DFT results

Ni2F5 (C2/c) / r²SCAN / volume of the conventional unit cell: 296.3 Å³ / number of atoms in the cell: 28
AlB4N4P (R3m) / r²SCAN / cell volume (hexagonal axes, 30 atoms): 238.0 Å³
Ti2Pd8As (Immm) / r²SCAN / unit cell volume (22 atoms): 338.6 Å³ / volume per atom: 15.39 Å³
Lu₂Y₅Ni₂ (C2/c) / r2SCAN+rVV10 / cell volume (36 atoms): 948.2 Å³ / volume per atom: 26.34 Å³
MoWN₂ (P-6m2) / r²SCAN / unit cell volume: 40.61 Å³ / number of formula units Z: 1
ZrSnS₃Se (C2/m) / HSE / conventional cell volume: 589.7 Å³ / number of atoms in the cell: 24
Y₃O₃SeF (R-3m) / r2SCAN+rVV10 / volume of the conventional unit cell (hexagonal axes, Z = 6): 769.4 Å³ / volume per atom: 16.03 Å³
Mn3Ir (P63/mmc) / GGA-PBE / volume of the unit cell (8 atoms): 93.41 Å³
Ag₈GeS₆ (Pna2₁) / vdW-DF-cx (remark: it relaxed far from the starting structure) / conventional cell volume: 1157 Å³ / number of formula units Z: 4
In₂AlPAs₂ (Cm) / MACE-MPA-0+D3(BJ) (machine-learned potential) / cell volume: 306.3 Å³ / number of formula units Z: 2
NbMoB₄ (Immm) / optB88-vdW / unit cell volume (12 atoms): 109.3 Å³ / volume per atom: 9.106 Å³
W₃Au (Pm-3n) / GGA-PBEsol / volume of the unit cell (Z = 2): 126.6 Å³ / volume per atom: 15.82 Å³
LaIr₃Zn₂ (P6/mmm) / r²SCAN / conventional cell volume: 104.4 Å³ / number of atoms in the cell: 6
Y₂Sc₂InN₅ (C2/m) / PET-OMat-S (machine-learned potential) / unit-cell volume (20 atoms): 262.6 Å³
half-Heusler ErNiBi / GGA-PBEsol / volume of the unit cell (Z = 4): 260.6 Å³ / volume per atom: 21.71 Å³
alpha-quartz germanium dioxide / PBE+U / unit cell volume: 125.4 Å³ / number of formula units Z: 3
Ca2AlSi (Amm2) / LDA / unit cell volume (Z = 2): 196.7 Å³
BeZr (Cmcm) / GGA-PBEsol / unit-cell volume (8 atoms): 124.6 Å³
La₄AsTe₃ (Cmmm) / r2SCAN+rVV10 / unit cell volume (16 atoms): 523.0 Å³
GaAl₃N₄ (P3m1) / GGA-PBEsol / volume of the conventional unit cell: 85.52 Å³ / number of formula units Z: 1 / volume per atom: 10.69 Å³
Pt4Ni3Sn (I4/mmm) / GGA-PBEsol / cell volume V (16 atoms): 221.9 Å³
germanium diphosphide (GeP₂) (Pa-3) / r2SCAN+D3(BJ)-ATM+SOC / unit cell volume: 208.6 Å³ / number of atoms in the cell: 12 / volume per atom: 17.39 Å³
lanthanum manganite (LaMnO₃) (C2/c) / r2SCAN+U / unit cell volume (Z = 4): 241.8 Å³
neon (Ne) (Fm-3m) / PET-OMat-S+D3(BJ) (machine-learned potential) / conventional cell volume (4 atoms): 80.66 Å³